DFT results

Pd₅SnSe₂ (space group I4/mmm) by phonons alone in r²SCAN, at 300 K => r2SCAN electron mean free path at room temperature 5.7 nm
La3In4Ge (space group I4/mcm) by phonons alone in r²SCAN, at 300 K => r2SCAN electron mean free path at room temperature 2.3 nm
Ag₃Al (space group R3) by phonons alone in r²SCAN, at 300 K => r2SCAN electron mean free path at room temperature 18.6 nm
Pt4ZnSi3 (space group Pmn21) by phonons alone in r²SCAN, at 300 K => r2SCAN electron mean free path at room temperature 7.9 nm